Computed values

cubic Sc4SnTe3 (space group Pm-3m, cubic), constrained to the Sc4GeTe3 lattice by GGA-PBEsol => ν_VRH 0.297, speed of sound (longitudinal, polycrystalline) 4.776 km s⁻¹, transverse wave speed cT in a polycrystalline solid 2.564 km s⁻¹, Debye temperature (elastic) 298.0 K
tetragonal IrRuSc4 (space group P4/mmm, tetragonal) by r²SCAN => Ir magnetic moment 0.11 μB
monoclinic NiSbSr (space group C2/m, monoclinic) by r²SCAN+rVV10 => bare intraband plasma frequency ħω_p 3.10 eV, lowest bare plasma energy over all polarisations 1.41 eV, lowest plasmon excitation energy 12.86 eV, solar absorptance of an opaque sample 56 %, fraction of daylight transmitted by a 10-nm-thick film 44 %, hyperbolic window width 0.44 eV
Li3Mg5GeBi3 (space group R3m) by r²SCAN+rVV10 => occupation n_4s per Ge atom 1.7, barycentre of the filled part of the Ge 4s band referenced to the valence band edge Ev -8.28 eV, occupation n_4p per Ge atom 4.6, barycentre of the filled part of the Ge 4p band referenced to the valence band edge Ev -1.96 eV, occupation n_6s per Bi atom 1.8, barycentre of the filled part of the Bi 6s band referenced to the valence band edge Ev -10.70 eV
trigonal Cl6KNp (space group P-31c, trigonal) by r²SCAN+rVV10 => Np–Cl nearest-neighbor distance 2.52 Å, K–Cl nearest-neighbor distance 3.13 Å
tetradymite-type Bi2Se2Te by r²SCAN => magnetization M 0.00 μ_B/atom
Ba3Si2As4 (space group C2/c) by r²SCAN+rVV10 => magnetization M 0.00 μ_B/atom
orthorhombic barium zinc oxysulfide (space group Cmcm, orthorhombic) by r²SCAN => square root of the a-axis mean-square displacement of O at 298 K 0.122 Å, b-axis RMS displacement of O at 298 K 0.109 Å, root-mean-square displacement of oxygen along the c axis at 298 K 0.100 Å, square root of the a-axis mean-square displacement of S at 298 K 0.078 Å, b-axis RMS displacement of S at 298 K 0.092 Å, root-mean-square displacement of sulfur along the c axis at 298 K 0.105 Å
tetragonal Al3Co3Nb2 (space group P4mm, tetragonal) by r²SCAN => V/N 13.6 Å^3/atom
trigonal ordered PtSe1.2Te0.8 (space group P3m1, trigonal), ε_[11-20] = +1.5%, uniaxial by LDA => density of states within about 0.4 eV of the Fermi energy 0.347 states/eV per atom
tetragonal AsAu3Ba2Sn4 (space group P-4m2, tetragonal) by PET-MAD-S 1.6 (machine-learned potential) => V/N 26.8 Å^3/atom
AgCuSb2 (space group Amm2) by MS-PBEl => density of states within about 0.2 eV of the Fermi energy 0.376 states/eV per atom, mean magnitude of the group velocity on the Fermi surface 7.369 10⁵ m/s
Ga0.8125Al0.1875N/In0.125Al0.5Ga0.375N heterojunction on a (0001) Ga0.8125Al0.1875N substrate by HSE06 with spin–orbit coupling => conduction-band offset (In0.125Al0.5Ga0.375N minus Ga0.8125Al0.1875N) -0.0639 eV, calculated Eg(Al0.1875Ga0.8125N) 3.60 eV, calculated Eg(In0.125Al0.5Ga0.375N) 3.52 eV
gamma-Ni31Si12 by r²SCAN+rVV10 => magnetization M 0.00 μ_B/atom
monoclinic Cu2NiO2 (space group C2/c, monoclinic) by r²SCAN => energy above the ground-state hull 157 meV/atom, crystal binding energy relative to isolated atoms 4.24 eV per atom, crystallographic density Dx 5.84 g/cm^3
rhombohedral N8Pa3Th5 (space group R-3m, rhombohedral) by r²SCAN => calculated band gap including spin-orbit coupling 0.00 eV